First-principles data

compound & symmetry & functional & result \\
\hline
Ga$_{2}$Ca$_{5}$ & Ibam, #72 & DFT-r2SCAN & Bader partial charge averaged over Ca sites 1.20 e; Bader partial charge averaged over Ga sites -3.00 e \\
RhCeSi$_{3}$ & I4mm, #107 & DFT-r2SCAN & interband contribution to ε$_{2}$ at 0.5 eV 61; interband contribution to ε$_{2}$ at 0.75 eV 41; interband contribution to ε$_{2}$ at 1 eV 31; interband contribution to ε$_{2}$ at 1.25 eV 34; interband contribution to ε$_{2}$ at 1.5 eV 30; interband contribution to ε$_{2}$ at 2 eV 24 \\